Formula; Space group; Method; Heat of formation [eV per atom]
Cr1 O12 P4; P-1; r²SCAN+U; -2.2
MgCo2SbO6; R3; r²SCAN+U; -1.8
Nb5Bi intermetallic; P4_2/mmc; r2SCAN meta-GGA; 0.0
chromium arsenide (Cr3As); Pm-3n; SOGGA; -0.2
HfZrV4 intermetallic; F222; r2SCAN meta-GGA; 0.0
ZrPtGe; F-43m; MACE-MPA-0 (machine-learned potential); -1.0
O9 P2 Pu2; C222_1; r²SCAN+U; -3.0
Zr2Pt3Al5 intermetallic; Cmc2_1; r2SCAN meta-GGA; -1.0